DFT results

We ran r²SCAN+rVV10 on B1 zirconium carbide and found that its cell volume V (8 atoms) is 104.1 Å³.
When AlBP2 [P3m1] is calculated with PET-OMat-S (machine-learned potential), the unit-cell volume is 193.2 Å³, the number of formula units Z is 3 and the volume per atom is 16.10 Å³.
We ran PET-MAD-S 1.6 (machine-learned potential) on the tin silicide SnSi₇ [R3] and found that its cell volume V (hexagonal axes) is 474.2 Å³ and its number of formula units Z is 3.
When ordered ZnTe₀.₂₅S₀.₇₅ [P4̄3m] is calculated with r²SCAN, the volume of the unit cell (8 atoms) is 173.4 Å³.
When ordered Ge₀.₅Si₀.₅O₂ [P2] is calculated with GGA-PBE, the volume of the unit cell (18 atoms) is 248.7 Å³ and the volume per atom is 13.82 Å³.
We ran DFT-LDA on Mg₃Cu₄Ga intermetallic [I4/mmm] and found that its unit cell volume (Z = 2) is 224.9 Å³.
We ran r²SCAN+rVV10 on Ag2BiGeTe4 [I-42m] and found that its cell volume V is 533.1 Å³, its number of formula units Z is 2 and its volume per atom is 33.32 Å³.
We ran GGA-PBEsol on double perovskite barium neodymium niobate and found that its volume of the conventional unit cell (Z = 2) is 306.1 Å³ and its volume per atom is 15.31 Å³.
When the nickel platinum titanium silicide NiPt₃TiSi₃ [Cmm2] is calculated with PET-OMat-S (machine-learned potential), the unit-cell volume is 227.0 Å³ and the number of formula units Z is 2.
We ran GGA-PBEsol on Sn₅S₂Te₃ [Cm] and found that its conventional cell volume is 556.9 Å³, its number of formula units Z is 2 and its volume per atom is 27.85 Å³.
When Ag₂CuPS₄ [Ama2] is calculated with MACE-MPA-0 (machine-learned potential), the unit cell volume (Z = 4) is 656.1 Å³.
We ran r²SCAN+rVV10 on C8H18N2O4 [C2/m] and found that its unit cell volume is 506.3 Å³ and its number of formula units Z is 2.
When Mg₅Se₄Te [R3m] is calculated with r²SCAN, the volume of the unit cell (hexagonal axes) is 830.6 Å³ and the number of formula units Z is 3.
We ran r²SCAN on Sc₆Rh₅In intermetallic [Immm] and found that its unit-cell volume is 419.0 Å³ and its number of formula units Z is 2.
When Fe₃Co intermetallic [P4/mmm] is calculated with r²SCAN, the volume of the unit cell (4 atoms) is 45.84 Å³.
When the scandium hafnium silicide Sc₃Hf₂Si₃ [Cmcm] is calculated with r²SCAN, the unit cell volume (32 atoms) is 601.6 Å³.
When CdSb (cadmium antimonide) [Pbca] is calculated with r²SCAN, the volume of the conventional unit cell is 470.9 Å³ and the number of atoms in the cell is 16.
When C54-titanium disilicide is calculated with SCAN+rVV10, the cell volume V (24 atoms) is 334.7 Å³.
When B2 MgLa [Pm-3m] is calculated with GGA-PBEsol, the volume of the conventional unit cell is 59.60 Å³ and the number of formula units Z is 1.
When ZnCN₂ (zinc cyanamide) [P4₂/mmc] is calculated with HSE, the unit-cell volume (Z = 2) is 105.4 Å³ and the volume per atom is 13.18 Å³.
When Zr2Cr3Ru [Cmcm] is calculated with r²SCAN, the volume of the conventional unit cell is 391.4 Å³ and the number of atoms in the cell is 24.
We ran MACE-MPA-0 (machine-learned potential) on As4N6O [Pnnm] and found that its cell volume is 393.1 Å³, its number of formula units Z is 2 and its volume per atom is 17.87 Å³.
When AlB₂ (aluminum diboride) [P6/mmm] is calculated with r²SCAN+D3(BJ), the volume of the unit cell (3 atoms) is 25.00 Å³ and the volume per atom is 8.335 Å³.
We ran GGA-PBEsol on the strontium lead tin oxide Sr₂PbSnO₆ [Fm3̄m] and found that its unit cell volume is 566.5 Å³ and its number of formula units Z is 4.